1. CaAl9ZrO15(BO3) [P6_3/m]: DFT-r2SCAN 3p-projected electron count per Al site in the occupied bands 0.7, occupied Al 3p band center relative to the valence band maximum -3.59 eV, 4d-projected electron count per Zr site in the occupied bands 1.8, occupied Zr 4d band center relative to the valence band maximum -3.25 eV, 2p-projected electron count per B site in the occupied bands 1.0, occupied B 2p band center relative to the valence band maximum -5.31 eV